Calculated properties

Calculations on interstitial P in zinc-blende InP [F-43m] with r2SCAN+rVV10 with HSE06 band edges yield a zero phonon line (hole capture at charge 0) of 0.71 eV, a relaxation energy (hole capture at charge 0) of 0.60 eV, a mean phonon energy (hole capture at charge 0) of 21 meV and a classical barrier to nonradiative capture (hole capture at charge 0) of 0.00 eV.

With r2SCAN with HSE06 band edges, we obtain for a F_{O} center in Rb4ThMo4O16 [C2/c, no. 15] (site (0.18, 0.29, 0.08), multiplicity 8, Wyckoff letter f) a zero phonon line (hole capture at charge 0) of 4.14 eV, a relaxation energy (hole capture at charge 0) of 1.62 eV, a mean phonon energy (hole capture at charge 0) of 67 meV, a classical barrier to nonradiative capture (hole capture at charge 0) of 0.98 eV, an emission peak if radiative (hole capture at charge 0) of 2.52 eV and an emission width at 300 K (hole capture at charge 0) of 0.84 eV.

With r2SCAN with HSE06 band edges, we obtain for Zr-site vanadium in BaZrN2 [P4/nmm, no. 129] (remark: further charges may be stable) a zero phonon line (hole capture at charge 0) of 1.52 eV, a relaxation energy (hole capture at charge 0) of 0.37 eV, a mean phonon energy (hole capture at charge 0) of 74 meV, a lower bound on the Huang Rhys factor (hole capture at charge 0) of 4.9, a classical barrier to nonradiative capture (hole capture at charge 0) of 0.90 eV and an emission peak if radiative (hole capture at charge 0) of 1.15 eV.

Calculations on an O_{i} center in Sr2In2O5 [C2/m, no. 12] with r2SCAN with HSE06 band edges yield a zero phonon line (hole capture at charge -1) of 2.08 eV.

With r2SCAN with HSE06 band edges, we obtain for a Li_{Mg} center in triclinic Mg2B2O5 (Wyckoff position 2i (0.27, 0.63, 0.9)) (remark: further charges may be stable) a zero phonon line (electron capture at charge 0) of 5.27 eV, a relaxation energy (electron capture at charge 0) of 1.41 eV, a mean phonon energy (electron capture at charge 0) of 96 meV, a lower bound on the Huang Rhys factor (electron capture at charge 0) of 14.6, a classical barrier to nonradiative capture (electron capture at charge 0) of 2.66 eV and an emission peak if radiative (electron capture at charge 0) of 3.87 eV.

With r2SCAN with HSE06 band edges, we obtain for a Ge_{i} center in ordered Sn0.5Ge0.5O2 [I41md, no. 109] (remark: further charges may be stable) a zero phonon line (hole capture at charge +2) of 1.69 eV, a relaxation energy (hole capture at charge +2) of 1.20 eV, a mean phonon energy (hole capture at charge +2) of 63 meV, a lower bound on the Huang Rhys factor (hole capture at charge +2) of 19.1 and a classical barrier to nonradiative capture (hole capture at charge +2) of 0.05 eV.

Calculations on Si on B's site in Bi3(TeO6)(BO3) [P63] with r2SCAN with HSE06 band edges yield a zero phonon line (hole capture at charge -1) of 2.68 eV, a relaxation energy (hole capture at charge -1) of 1.26 eV, a mean phonon energy (hole capture at charge -1) of 78 meV, a lower bound on the Huang Rhys factor (hole capture at charge -1) of 16.1, a classical barrier to nonradiative capture (hole capture at charge -1) of 0.40 eV and an emission peak if radiative (hole capture at charge -1) of 1.42 eV.

With r2SCAN with HSE06 band edges, we obtain for a Fe_{Y} center in YBiO3 [R3c, no. 161] (remark: further charges may be stable) a zero phonon line (hole capture at charge -1) of 2.96 eV, a relaxation energy (hole capture at charge -1) of 1.50 eV, a mean phonon energy (hole capture at charge -1) of 35 meV, a lower bound on the Huang Rhys factor (hole capture at charge -1) of 43.2 and an emission peak if radiative (hole capture at charge -1) of 1.46 eV.